Calculated properties

Formula  Symmetry  Method  Result  experiment
tetragonal AlPd$_{5}$V  P4/mmm  r2SCAN meta-GGA  rigidity modulus 70.8 GPa; Young's modulus of elasticity 186 GPa; ν 0.31; theoretical density 9.55 g/cm³; hydrostatic bulk modulus 163 GPa; universal elastic anisotropy (A$_{U}$) 0.37  -
RbHoSe2  R-3m  r²SCAN+rVV10  rigidity modulus 26.8 GPa; Young's modulus of elasticity 66.6 GPa; ν 0.24; theoretical density 5.71 g/cm³; hydrostatic bulk modulus 42.8 GPa; universal elastic anisotropy (A$_{U}$) 0.70  -
trigonal Cu$_{8}$In  P$\bar{3}$1m  r2SCAN meta-GGA  rigidity modulus 42 GPa; Young's modulus of elasticity 116 GPa  -
monoclinic Bi$_{2}$O$_{6}$S  C2/c  r2SCAN meta-GGA  rigidity modulus 40 GPa; Young's modulus of elasticity 106 GPa  -
A15 IrMo$_{3}$  -  r2SCAN meta-GGA  rigidity modulus 118 GPa; Young's modulus of elasticity 313 GPa  -
orthorhombic B$_{2}$K$_{3}$O$_{6}$Y  Pnnm  r2SCAN meta-GGA  rigidity modulus 20.6 GPa; Young's modulus of elasticity 56.9 GPa; ν 0.38; theoretical density 3.05 g/cm³; hydrostatic bulk modulus 67.3 GPa; universal elastic anisotropy (A$_{U}$) 16  -
monoclinic La$_{2}$O$_{9}$Si$_{3}$  C2/m  r2SCAN meta-GGA  rigidity modulus 83.5 GPa; Young's modulus of elasticity 215 GPa; ν 0.29; theoretical density 5.35 g/cm³; hydrostatic bulk modulus 162 GPa; universal elastic anisotropy (A$_{U}$) 0.39  -
O1-LiS$_{2}$Ti  -  r²SCAN+rVV10  rigidity modulus 50 GPa; Young's modulus of elasticity 118 GPa  -
SmAlO3  Pnma  r2SCAN meta-GGA  rigidity modulus 125 GPa; Young's modulus of elasticity 309 GPa  shear modulus 123 GPa (perovskite, isotropic aggregate value)
Y2Pd3CuSi4  P-4m2  r2SCAN meta-GGA  rigidity modulus 50.2 GPa; Young's modulus of elasticity 134 GPa; ν 0.34; theoretical density 6.65 g/cm³; hydrostatic bulk modulus 138 GPa; universal elastic anisotropy (A$_{U}$) 0.29  -
Nb14O17  Cmmm  r2SCAN meta-GGA  rigidity modulus 93 GPa; Young's modulus of elasticity 244 GPa  -
orthorhombic RhSr$_{4}$  Cmce  r²SCAN+rVV10  rigidity modulus 9.6 GPa; Young's modulus of elasticity 24.2 GPa; ν 0.26; theoretical density 3.43 g/cm³; hydrostatic bulk modulus 16.4 GPa; universal elastic anisotropy (A$_{U}$) 0.40  -